Simulation summary

Nb2NiZn (space group P4/mmm, tetragonal) by DFT-r2SCAN → unscreened plasma energy of free electrons 5.87 eV, least unscreened plasma energy over polarisations 4.31 eV, lowest plasmon 15.99 eV, sunlight absorbed by an opaque piece 38 %, daylight through a 10 nm film 22 %, width of hyperbolic range 0.00 eV
Cl7Cs2Sb (space group Fm-3m, cubic) by r2SCAN+rVV10 → nearest neighbours (Sb–Cl) 2.43 Å, nearest neighbours (Cl–Cl) 2.99 Å, nearest neighbours (Cs–Cl) 3.85 Å